r²SCAN gives C1 N1 Ni6 Zn2 in P4/mmm a mean Bader basin volume (Ni) of 10.6 Å³, a mean Bader basin volume (Zn) of 12.2 Å³, a mean Bader basin volume (C) of 7.7 Å³ and a mean Bader basin volume (N) of 7.7 Å³. r²SCAN gives scheelite-type LiBiMo2O8 in I-4 a mean Bader basin volume (Li) of 4.0 Å³, a mean Bader basin volume (Bi) of 16.0 Å³, a mean Bader basin volume (Mo) of 9.7 Å³ and a mean Bader basin volume (O) of 14.2 Å³.